First-principles data

PtRhW (Imm2) by AM05 → cell volume V (Z = 2) 86.75 Å³, volume per atom 14.46 Å³
Fe2BeSi (P4/mmm) by vdW-DF2 → cell volume V (4 atoms) 40.85 Å³, volume per atom 10.21 Å³